{"formula": "CsScCrCl6", "sg": "C2", "xc": "HSE06", "theoretical band gap E_g [eV]": 3.26}
{"formula": "Fr2(O2)F6", "sg": "P1", "xc": "HSE06", "theoretical band gap E_g [eV]": 2.90}
{"formula": "rhombohedral CsGeBr3", "case": "r2SCAN+rVV10 optimized structure", "xc": "LC-ωPBE", "theoretical band gap E_g [eV]": 5.70}
{"formula": "SrSb2S4", "sg": "Cmcm", "xc": "r2SCAN+rVV10", "theoretical band gap E_g [eV]": 0.46}
{"formula": "Na4Sc3AsS8", "sg": "R-3m", "xc": "HSE06", "theoretical band gap E_g [eV]": 2.66}
{"formula": "CaAl2Se4", "sg": "Cccm", "xc": "r2SCAN+rVV10", "theoretical band gap E_g [eV]": 3.48}
{"formula": "CsK3Pb4O6", "sg": "R3", "xc": "evGW0@PBEsol", "theoretical band gap E_g [eV]": 2.74}
{"formula": "Zn6S3Se2Te", "sg": "P3m1", "case": "+0.75% biaxial strain in the (0001) plane", "xc": "HSE06", "theoretical band gap E_g [eV]": 1.28}